Simulation summary

When As2Te2Se (R-3m) is calculated with HSE06, the theoretical Eg^dir is 0.92 eV and the theoretical E_gap with SO coupling is 0.64 eV. Experiment gives As2Te2Se (amorphous) an optical gap of 1.2 eV (absorption gap extrapolated to 0 K).
When intermetallic Ca3Au2Zn3 (Cmcm) is calculated with r²SCAN, the DOS(EF) is 0.56 per eV per atom.
We ran r²SCAN on the calcium manganese copper germanide Ca2Mn3CuGe4 (P-4m2) and found that its shear modulus is 48.2 GPa, its Young's modulus of elasticity is 118 GPa, its Poisson's ratio ν is 0.23, its mass density is 5.37 g cm⁻³, its bulk modulus under hydrostatic loading is 71.8 GPa and its universal anisotropy index A^U is 0.13.
When Ti5W7O20(PO4)8 (P-1) is calculated with r2SCAN+U (remark: the magnetic order is undecided), the maximum on-site magnetic moment is 0.66 μ_B, the saturation magnetization is 0.02 T and the E(lowest non-FM order) − E(FM) is 0.0 meV per magnetic atom.